Calculated properties

PBE+D3(BJ) run on InAuSSe [P3m1] finished: cell volume V = 105.9 Å³, number of atoms in the cell = 4, volume per atom = 26.47 Å³
PBEsol run on ZrHf3O8 [Pm-3m] finished: unit-cell volume = 127.9 Å³, number of formula units Z = 1
SevenNet-l3i5 (machine-learned potential) run on Ir3LaSi2 [P6/mmm] finished: conventional cell volume = 102.3 Å³, number of formula units Z = 1, volume per atom = 17.05 Å³
N12 run on SnBa6O8 [Fm-3m] finished: volume of the unit cell = 1225 Å³, number of atoms in the cell = 60, volume per atom = 20.42 Å³
r²SCAN+U run on NiVReO7 [R3] finished: unit cell volume (hexagonal axes) = 520.8 Å³, number of atoms in the cell = 30
PBE run on Ga3AlSb4 [P3m1] finished: conventional cell volume = 240.7 Å³, number of formula units Z = 1
PET-OMAD-S (machine-learned potential) run on Al3Y2Sc2N7 [Cm] finished: unit cell volume = 317.5 Å³, number of atoms in the cell = 28
r²SCAN+rVV10 run on Ca3Tl2Br8 [C2/m] finished: cell volume V = 938.1 Å³, number of atoms in the cell = 26
r2SCAN run on palladium(II) metaarsenate [P-31m] finished: unit cell volume (Z = 1) = 94.94 Å³
MACE-MPA-0 (machine-learned potential) run on AuNaTe [P63/mmc] finished: cell volume (Z = 2) = 168.2 Å³
r2SCAN run on Sc4TiPt5 [P4/mmm] finished: unit cell volume (10 atoms) = 173.6 Å³, volume per atom = 17.36 Å³
r²SCAN+rVV10 run on MnKRbSe2S [C2/m] finished: conventional cell volume (24 atoms) = 711.4 Å³
PBE run on barium tungsten oxide [P3121] finished: volume of the conventional unit cell (18 atoms) = 348.8 Å³
r2SCAN run on In6GaP2As5 [R3m] finished: unit-cell volume (hexagonal axes, Z = 3) = 1129 Å³, volume per atom = 26.88 Å³
HISS run on RhIr3 [P4/mmm] finished: cell volume V (Z = 1) = 54.82 Å³
LAK run on post-perovskite calcium iridate finished: conventional cell volume = 234.8 Å³, number of formula units Z = 4
PBEsol run on Mn4NiCuO8 [F-43m] finished: unit cell volume (Z = 4) = 539.3 Å³, volume per atom = 9.630 Å³
LDA run on SiGe [P-6m2] finished: unit cell volume = 169.1 Å³, number of atoms in the cell = 8
r²SCAN+rVV10 run on In4Ag2Se7 [C2] finished: unit-cell volume = 729.3 Å³, number of formula units Z = 2
PET-OMAD-S (machine-learned potential) run on orthorhombic magnesium silicon nitride [Pna21] finished: volume of the unit cell = 170.8 Å³, number of atoms in the cell = 16
PBEsol run on Zn3Au4Mn [P4/mmm] (remark: not the ground state) finished: unit-cell volume (8 atoms) = 123.3 Å³
PET-OMat-S (machine-learned potential) run on CuPd9Fe2 [P4/mmm] finished: cell volume (Z = 1) = 175.5 Å³
r²SCAN+rVV10 run on Ag3GdCl6 [C2] finished: volume of the conventional unit cell = 491.4 Å³, number of formula units Z = 2
r2SCAN run on NiSbAs [Pbca] finished: conventional cell volume (24 atoms) = 440.9 Å³